DFT results

ZnO, aluminum substitutional on zinc (Al$_\text{Zn}$), in the growth that favours it most by r2SCAN with HSE06 band edges (remark: further charges may be stable) -> formation energy ΔE$_f$ with the Fermi level at the center of the bandgap -1.07 eV
KTlBr4 (space group Pnna) by r2SCAN+rVV10 -> F$_{vib}$(50 K) 14 meV atom⁻¹, F$_{vib}$(100 K) 3 meV atom⁻¹, F$_{vib}$(200 K) -33 meV atom⁻¹, F$_{vib}$(298 K) -81 meV atom⁻¹, F$_{vib}$(600 K) -273 meV atom⁻¹, F$_{vib}$(1000 K) -588 meV atom⁻¹
Ag3Ga8 (space group Pm-3m) by r2SCAN meta-GGA -> interband ε$_2$ at 3 eV 7.3, interband ε$_2$ at 5 eV 3.1
MgInF$_5$ (space group #15) by r2SCAN+rVV10 -> calculated band gap 5.6 eV
Sr$_3$MgPdO$_6$ (space group #167) by HSE06 hybrid DFT -> calculated band gap 4.0 eV
Mn$_{0.5}$Co$_{0.5}$Pt$_3$ (space group #221), disordered solid solution by r2SCAN meta-GGA -> average Mn–Pt bond length 2.76 angstrom, average Co–Pt bond length 2.74 angstrom
cubic SrTiO$_3$(110)/half-Heusler LiZnP(110) heterointerface by r2SCAN+rVV10 with HSE06 band edges -> ΔE$_v$ (SrTiO$_3$ relative to LiZnP) -3.04 eV, ΔE$_c$ (SrTiO$_3$ relative to LiZnP) -1.56 eV
UPuO$_4$ (space group #166) by r2SCAN+U shifted to the HSE06 gap -> RI at 589 nm (polarization ⊥ c) 2.41, refractive index n$_c$ at 589 nm 0.91
Ag$_2$ZnCl$_4$ (space group #39) by DFT (PBEsol) (remark: doubtful) -> hole eff. mass (directional harmonic avg.) 2.617 mₑ
Ba$_4$Mg$_6$F$_{19}$ (space group #197) by r2SCAN meta-GGA -> unscreened plasma frequency 1.56 eV, root mean square (RMS) electron velocity on the Fermi surface 3.53 ×10⁵ m/s, ρ$_{0λ}$ product 72.6 ×10⁻¹⁶ Ω m²
ScSbSe (space group P4/nmm), +4.5% uniaxial strain along [001], other dimensions held by MACE-MPA-0 (machine-learned potential) (remark: without LO-TO splitting) -> top zone-centre optical mode 187 1/cm
Sr$_2$CdCl$_6$ (space group #162), at 1.5 GPa by r2SCAN+D3(BJ) -> frequency of the lowest Γ-point optical mode (negative values denote imaginary frequencies) -48.38 1/cm
BaCN$_2$ (space group #166) by SCAN+rVV10 -> calculated band gap 3.0 eV
LiGeSi2As3 (space group Pnma) by r2SCAN+rVV10 -> magnetization M 0.0 μB per atom
Zr$_3$S$_3$Se$_2$Te (space group #156), +0.8% biaxial strain in the (0001) plane by vdW-DF-C09 -> calculated band gap 0.0 eV
Cs$_2$LiWF$_6$ (space group #59) by r2SCAN+U -> V/N 17 Å³ per atom